Calculated properties

Task: estimate the r²SCAN+rVV10 result for KTaBr3Cl3 (space group R3m).
Answer: volume 32 Å³ per atom

Q: What does r²SCAN+rVV10 give for C6H6F4N2O3 (space group P21)?
A: The mean Bader charge (C) is 1.17 e, the mean Bader charge (H) is 0.34 e, the mean Bader charge (O) is -1.23 e, the mean Bader charge (N) is -1.34 e and the mean Bader charge (F) is -0.68 e.

Q: What does r²SCAN with HSE06 band edges give for In on Si's site in SiB3 (space group Imma) (site 8h at 0 0.15 0.0)?
A: The zero phonon line (hole capture at charge -1) is 1.49 eV, the relaxation energy (hole capture at charge -1) is 0.19 eV, the mean phonon energy (hole capture at charge -1) is 88 meV, the lower bound on the Huang Rhys factor (hole capture at charge -1) is 2.1, the classical barrier to nonradiative capture (hole capture at charge -1) is 2.28 eV and the emission peak if radiative (hole capture at charge -1) is 1.30 eV.

Task: estimate the HSE03 result for NbZr3CN3 (space group Pmm2).
Answer: calculated band gap 0.0 eV

Task: estimate the GGA-PBEsol result for Ti4AlO2S (space group P-6m2).
Answer: calculated band gap 0.0 eV

Task: estimate the r²SCAN+U result for TlMnPuBr6 (thallium manganese plutonium bromide) (space group P-31c).
Answer: largest spin moment within a sphere 4.81 μB

Q: What does r²SCAN with HSE06 band edges give for a vacant sulfur site (Va_S) in La3MgAlS7 (lanthanum magnesium aluminum sulfide) (space group P63) (6c site at fractional coordinates (0.1, 0.58, 0.27), growth optimized for forming this defect)?
A: The formation energy with Fermi level in mid gap is 0.50 eV.

Task: estimate the r2SCAN meta-GGA result for CaGdCuSe2S (space group Cmcm).
Answer: distance to the next valence band of its spin 0.00 eV

Task: estimate the r2SCAN meta-GGA result for intermetallic Sc5Zn2Ga5 (space group Immm).
Answer: calculated band gap 0.0 eV

Q: What does r2SCAN meta-GGA give for HfNb2C3 (hafnium niobium carbide) (space group Immm)?
A: The volume is 12 Å³ per atom.

Task: estimate the r2SCAN meta-GGA result for the intermetallic ScZr2Zn6(10-10) surface (space group P6/mmm) (t_film = 6.4 Å).
Answer: density of states within about 0.2 eV of the Fermi level 0.883 states/eV per atom

Task: estimate the PET-OMat-S (machine-learned potential) result for intermetallic HfMnPt2 (space group P4/mmm).
Answer: lowest optical phonon at the zone centre (negative if imaginary) 86.61 cm⁻¹

Task: estimate the r2SCAN meta-GGA result for intermetallic MgAg2Ga2 (space group C2/m).
Answer: nearest neighbours (Ag–Ga) 2.74 Å and nearest neighbours (Mg–Ga) 2.81 Å

Q: What does r²SCAN+SOC give for the intermetallic V5Mo7(100) surface (space group C2/m) (t_film = 19.4 Å) (remark: doubtful: it includes the strain energy of another functional's geometry)?
A: The surface energy is 3.0 J/m².

Q: What does GGA-PBEsol give for CuAu-type copper thiogallate?
A: The elastic constant C13 is 72.66 GPa, the elastic constant C33 is 119.6 GPa, the elastic constant C44 is 51.70 GPa, the Poisson's ratio (Hill average) is 0.315, the longitudinal speed of sound in a polycrystal is 5.549 km/s and the transverse speed of sound in a polycrystal is 2.885 km/s.

Task: estimate the r²SCAN with HSE06 band edges result for the nitrogen self-interstitial (N_i) in Ca3AlN3 (calcium aluminum nitride) (space group P21/c) (optimal growth conditions for forming the defect) (remark: further charges may be stable).
Answer: formation energy with Fermi level at valence band top (charge +1) 1.47 eV, formation energy with Fermi level at valence band top (charge 0) 2.54 eV, formation energy with Fermi level at valence band top (charge -1) 3.90 eV and formation energy with Fermi level at valence band top (charge -3) 9.77 eV